DFT results

Q: What does DFT (r2SCAN) give for K2TlLaF8 [P2/m]?
A: The electron band mass is 1.20 m₀.

Q: What does DFT (PBEsol) give for PbCd2Se2S [Cm] (remark: doubtful)?
A: The electron band mass is 0.41 m₀.

Task: estimate the r2SCAN+rVV10 result for rubidium hexachloroplumbate(IV) (Rb2PbCl6) [Fm-3m].
Answer: electron band mass 0.42 m₀

Task: estimate the DFT (r2SCAN) result for SnRhLiO4 [Imma].
Answer: electron band mass 0.77 m₀